Computed values

Formula	Space group	System	Theory	Remark	Result
Mg2Ag3In	C2/c	-	DFT (r2SCAN)	-	density of states at the Fermi level 0.23 per eV per atom
MoAu3Zn2	P4/mmm	-	PET-OMat-S (machine-learned potential)	-	second-order elastic constant C44 53.48 GPa; polycrystalline Poisson's ratio ν (Hill average) 0.375; longitudinal sound speed in the polycrystalline material 3.589 km/s; transverse acoustic velocity vT in polycrystalline form 1.604 km/s; Debye temperature ΘD from the average sound velocity 212.6 K
Au6Ge5S9	P222_1	-	r2SCAN+rVV10	-	volume per atom 22 Å³/atom
film of Pd (001) on BaSO4 (001)	-	-	r2SCAN+rVV10	this method failed a lab check: a work of adhesion's change between two substrates	ideal work of separation (W_sep) 0.62 J/m^2; adhesion work (no more than twice the surface energy of the metal) 0.62 J/m^2; contact angle θ 135 deg
Y2ScGaC	P4/mmm	-	hybrid DFT (HSE06)	doubtful: it includes the strain energy of another functional's geometry	E_form -0.7 eV/atom
CuV4AlTe8	P-42m	-	PET-OMat-S (machine-learned potential)	-	volume per atom 31 Å³/atom
VPd	Pmma	-0.75% uniaxial strain along [100]	HSE12	-	electronic density of states near the Fermi level (within about 0.2 eV) 0.844 states/eV per atom; average electron speed at the Fermi level 4.074 10⁵ m/s; E_strain 0.259 meV per atom; uniaxial tensile stress (negative in compression) -1.343 GPa
Ge2BiGaTe5	R3m	-	DFT (r2SCAN)	-	electronic density of states near the Fermi level (within about 0.4 eV) 0.310 states/eV per atom
Mn2FeCo2	R-3m	-	DFT (r2SCAN)	-	E_form -0.1 eV/atom
C14H9F5N2O2	P2_1	-	hybrid DFT (HSE06)	-	calculated direct gap Eg^dir 4.87 eV; calculated band gap in the presence of spin-orbit coupling 4.87 eV
TmCoGa5	P4/mmm	-	DFT (r2SCAN)	-	plasma energy ħω_p 4.86 eV; RMS Fermi velocity 7.65 ×10⁵ m/s; product of resistivity and mean free path 16.4 ×10⁻¹⁶ Ω m²; plasma frequency along the direction where it is lowest 3.73 eV; Drude plasma energy (maximum over directions) 5.34 eV; ρ × λ (best axis) 13.7 ×10⁻¹⁶ Ω m²
KZn2UCl8	R-3	-	r2SCAN+U shifted to the HSE06 gap	-	direct-transition absorption onset at α = 1 × 10⁴ cm⁻¹ 3.25 eV; calculated absorption edge offset above Eg 0.02 eV; direct-transition absorption onset at α = 10 × 10⁴ cm⁻¹ 6.17 eV; direct-transition absorption coefficient α(589 nm) 0.00 per μm; ideal solar cell efficiency η (thickness L = 0.5 μm, direct absorption) 2.5 %